Computed values

GeO4Zn3 (space group P4/mmm) was studied in r2SCAN meta-GGA, where its unit cell volume equals 85.55 Å³, its number of atoms in the cell equals 8 and its volume per atom equals 10.69 Å³.